Within PBEsol, HfTi2SiC4 (P3m1) is found to have a lowest zone-center optical phonon frequency (negative if imaginary) of 73.33 1/cm. Within r2SCAN, YRh4Bi (F-43m) is found to have an ω_p of 3.68 eV, a root-mean-square Fermi velocity of 4.38 ×10⁵ m/s and a λ × ρ_0 of 16.4 ×10⁻¹⁶ Ω m². LaTiSe3 (Pnma) was studied in r2SCAN, where its separation of the two highest valence bands in the VBM spin channel equals 0.00 eV. Within r2SCAN, CaLa2SiN (P4/mmm) is found to have a mean net atomic charge of Ca from Bader analysis of 1.32 e, a mean net atomic charge of La from Bader analysis of 1.38 e, a mean net atomic charge of Si from Bader analysis of -2.20 e and a mean net atomic charge of N from Bader analysis of -1.89 e. Mn2CrSbO6 (P21/c) was studied in r2SCAN, where its rigidity modulus equals 92 GPa and its E equals 237 GPa. Within r²SCAN+rVV10 with HSE06 band edges, tellurium-site nitrogen in ordered W0.5Mo0.5TeSe (P-6m2) (in the growth that favours it most) is found to have a defect formation energy at the valence band maximum (q = 0) of 1.28 eV and a defect formation energy at the valence band maximum (q = -1) of 1.81 eV. GaSe2 (P1) was studied in r²SCAN and r²SCAN+rVV10 (remark: signs depend on the cell's orientation), where its r22^ion equals 5.62 pm/V, its r23^ion equals -4.84 pm/V, its r11^ion equals -0.38 pm/V, its r43^ion equals 2.59 pm/V, its r62^ion equals 1.46 pm/V and its r13^ion equals -1.83 pm/V. CuV2O6 (P-1) was studied in r²SCAN shifted to the HSE06 gap, where its energy at which direct absorption first reaches 1 per micrometre equals 3.76 eV, its calculated optical absorption onset relative to E_g equals 0.44 eV, its energy at which direct absorption first reaches 10 per micrometre equals 4.29 eV, its absorption coefficient at 589 nm from direct transitions equals 0.00 per μm and its ideal solar cell efficiency for a 0.5 μm thick absorber with direct absorption only equals 0.3 %. BiGa2Se4 (P4/nnc) (at 600 K) was studied in r²SCAN+rVV10, where its median group velocity v_g of the heat carriers in the most thermally resistive direction equals 1.2 km/s and its median lifetime of heat-carrying phonons along the direction of lowest thermal conductivity equals 25 ps. Cu2NiSn (Pmmn) was studied in HSE06, where its calculated bandgap energy equals 0.00 eV. Hf2Ni2Au (P4/mbm) was studied in PBEsol, where its formation energy from the elements equals -0.60 eV atom⁻¹. Within r²SCAN+rVV10, ordered La3AsSe1.5S0.5 (C2/m) is found to have an imaginary dielectric function ε_2 (interband only) at 0.5 eV of 28, an imaginary dielectric function ε_2 (interband only) at 0.75 eV of 5.8, an imaginary dielectric function ε_2 (interband only) at 1 eV of 2.1, an imaginary dielectric function ε_2 (interband only) at 1.25 eV of 1.3, an imaginary dielectric function ε_2 (interband only) at 1.5 eV of 0.95 and an imaginary dielectric function ε_2 (interband only) at 2 eV of 1.4. Within r2SCAN, Y3IrIn (Fmmm) is found to have a magnetisation μ_0M of 0.018 T and a spin polarization P at the Fermi energy of 14 %. FeAlCrO4 (Imma) was studied in r2SCAN, where its density equals 4.72 g/cm^3, its decomposition energy ΔE_d (compound minus competing phases) equals 27 meV per atom and its E_coh equals 5.73 eV atom⁻¹. BaGeAs2 (I-42d) was studied in r²SCAN+rVV10 shifted to the HSE06 gap, where its static refractive index n(0) equals 3.32, its ion-clamped dielectric constant equals 11.0, its optical constant n at 589 nm equals 4.11, its birefringence Δn at long wavelengths equals 0.405, its 589 nm birefringence equals 0.686 and its energy at which direct absorption first reaches 1 per micrometre equals 1.40 eV. Ti6In2ON (Fm-3m) was studied in MACE-MPA-0 (machine-learned potential), where its formation energy from the elements equals -1.06 eV atom⁻¹.